Computed values

When orthorhombic SrPrFe<sub>2</sub>O<sub>5</sub>F [#44] is calculated with r2SCAN (remark: 4f moments left out), the net magnetic moment per formula unit is 0.00 μB.
We ran r2SCAN on cubic CaF<sub>2</sub> [#225] and found that its magnetic moment per formula unit is 0.00 μB.
When Mg17Eu2Ru4 [I-42m] is calculated with PBE+U (remark: another spin order may be lower), the net moment per formula unit is 14.08 μB.
When monoclinic Na<sub>2</sub>PuSbTe<sub>4</sub> [#10] is calculated with r2SCAN+rVV10, the net magnetic moment per formula unit is 0.00 μB.
We ran rev-vdW-DF2 on Bi2Ti2Po2S3 [P-6m2] and found that its total magnetic moment per formula unit is 0.00 μB.
When orthorhombic Pb<sub>3</sub>MgNb<sub>2</sub>O<sub>9</sub> [#65] is calculated with r2SCAN, the magnetic moment is 0.00 μB per formula unit.
When tetragonal Os<sub>5</sub>AlSi<sub>4</sub> [#123] is calculated with r2SCAN, the magnetic moment per formula unit is 0.00 μB.
When orthorhombic HfPtSi [#62] is calculated with r2SCAN, the magnetic moment is 0.00 μB/formula unit.
We ran r2SCAN+rVV10 on rhombohedral BiCrF<sub>6</sub> [#148] and found that its magnetic moment is 3.00 μB per formula unit.
When Ca3FeSnO6 [R-3c] is calculated with r2SCAN+U (remark: the magnetic order is undecided), the magnetic moment is 0.00 μB/formula unit.
When orthorhombic Ba<sub>2</sub>ZnUSe<sub>5</sub> [#36] is calculated with r2SCAN+rVV10, the net magnetic moment is 0.00 μB/formula unit.
When triclinic Sr<sub>4</sub>ZnSn [#2] is calculated with r2SCAN, the total magnetic moment is 0.00 μB/formula unit.
We ran r2SCAN+U on K2NiF4-type Sr<sub>2</sub>MnO<sub>4</sub> and found that its net magnetic moment is 0.00 μB per formula unit.
We ran r2SCAN on K3Zn2PtO6 [C2/m] and found that its net magnetic moment is 1.00 μB/formula unit.
We ran PBEsol on cubic ScSBr [#216] and found that its magnetic moment per formula unit is 0.00 μB.
When cubic TcIrAl<sub>2</sub> [#225] is calculated with r2SCAN, the total magnetic moment is 0.00 μB/formula unit.
We ran r2SCAN+rVV10 on triclinic Sn<sub>4</sub>Si<sub>2</sub>TeSe<sub>2</sub>S<sub>5</sub> [#1] and found that its net magnetic moment is 0.00 μB/formula unit.
When rhombohedral Li<sub>7</sub>BaZn<sub>2</sub> [#160] is calculated with r2SCAN, the magnetic moment is 0.00 μB per formula unit.
When monoclinic Fe<sub>21</sub>Ga<sub>7</sub>O<sub>40</sub> [#5] is calculated with r2SCAN+U, the total spin moment per formula unit is 71.00 μB.
We ran r2SCAN on monoclinic Bi<sub>2</sub>O<sub>2</sub>(SO<sub>4</sub>) [#15] and found that its total magnetic moment is 0.00 μB/formula unit.
When hexagonal ZrRhSb [#194] is calculated with r2SCANh, the total magnetic moment is 0.15 μB per formula unit.
When orthorhombic Dy<sub>2</sub>O<sub>2</sub>(CO<sub>3</sub>) [#63] is calculated with r2SCAN (remark: 4f moments left out), the magnetic moment is 0.00 μB/formula unit.
When tetragonal Ba<sub>6</sub>AuIn<sub>7</sub>O<sub>16</sub> [#122] is calculated with r2SCAN, the magnetic moment is 0.00 μB per formula unit.
When monoclinic Sc<sub>2</sub>B<sub>3</sub>C<sub>7</sub> [#6] is calculated with PBE, the total magnetic moment is 0.00 μB/formula unit.